Rb₁₂NpO₇ in R3̄, no. 148 | r²SCAN+rVV10 | nearest neighbours (Np–O): 2.09 Å | nearest neighbours (Rb–O): 2.70 Å
Y₂Co(201̄) slab in C2/m, no. 12, top layer Y, then Y and Co | r2SCAN meta-GGA | outer atoms move out from slab middle (Y): -0.06 Å